Calculated properties

Within r²SCAN+rVV10, RbK3Pd2P2 (Pm) is found to have a saturation magnetization of 0.057 T and a degree of spin polarisation at the Fermi energy of -40 %.

Within r2SCAN meta-GGA, the (103) surface of Al4Si3O12 (I-42d) is found to have a γ_surf of 1.49 J/m2.

TiRh6Al5 (Cmmm) was studied in r2SCAN meta-GGA, where its ⟨V_Bader⟩(Ti) equals 8.7 Å3, its ⟨V_Bader⟩(Rh) equals 21.1 Å3 and its ⟨V_Bader⟩(Al) equals 5.3 Å3.

Within HSE06 + SOC, electron transport in MgAlO(PO4) (P21/c) is found to have a highest power factor normalised by the relaxation time at 300 K of 2.9 ×10¹⁰ W/(m K² s), a highest power factor normalised by the relaxation time at 600 K of 8.2 ×10¹⁰ W/(m K² s) and a highest power factor normalised by the relaxation time at 900 K of 15 ×10¹⁰ W/(m K² s).

Within r2SCAN meta-GGA, CdPt3O6 (Cmmm) (temp. 600 K) is found to have a frequency at 50% cumulative lattice thermal conductivity for 100 nm grains of 106 cm-1 and a frequency at 90% cumulative lattice thermal conductivity for 100 nm grains of 254 cm-1.

Within PET-OMat-S (machine-learned potential), chalcopyrite CuBSe2 (I-42d) (+1% biaxial strain in the (100) plane) is found to have an atomic volume of 17.4 Å3/atom.

Y2In3 (Fdd2) was studied in r2SCAN meta-GGA (remark: metallic, and in good metals electrons carry most of the heat), where its K/G equals 1.88, its longitudinal wave velocity equals 4.08 km s⁻¹, its vt equals 2.28 km s⁻¹, its average sound velocity equals 2.54 km s⁻¹, its Debye characteristic temperature equals 254 K and its κph,min equals 0.55 W m-1 K-1.

I_Te in CdTe (P6422) (at the allowed chemical potentials that minimize its formation energy) was studied in r²SCAN+rVV10 with HSE06 band edges, where its defect formation energy E^f for a mid-gap Fermi level equals -0.02 eV.

amorphous Si15Te50S35 was studied in r²SCAN with HSE06's shift (remark: a learned potential made the glass; this method failed a lab check: Tauc gap, between like materials), where its calculated optical gap E_opt from Tauc extrapolation equals 0.804 eV.

In2Ga2Al3As7 (R3m) was studied in AK13, where its electron effective mass m* equals 0.12 m_0.

Y2CrGaC (P4/mmm) was studied in r2SCAN meta-GGA, where its σ_abs/V for a small spherical nanoparticle in water at λ = 400–700 nm equals 15 μm²/μm³ and its σ_abs/V for a small spherical nanoparticle in water at λ = 700–1350 nm equals 5.6 μm²/μm³.

Hg2SeO2F2 (P2/c) was studied in r²SCAN+rVV10, where its energy above the hull (EAH) equals 27 meV per atom, its atomization energy per atom equals 2.75 eV atom⁻¹, its density equals 7.53 g/cm^3 and its formation energy with SOC equals -1.074 eV atom⁻¹.